Computed values

C8H2Ag5N5O9 (P-1) / r2SCAN+rVV10 / electron density of states mass 2.8 m_e / effective density of conduction states at 300 K 1.2e+20 per cm³ / distance to the next conduction band 0.22 eV / hole mass 8.5 m_e / hole density of states mass 7.5 m_e / effective density of valence states at 300 K 5.1e+20 per cm³
Ta3NbMo2 (P4/mmm), (110) surface, 4.5 Å film / r²SCAN / surface energy 2.73 J/m2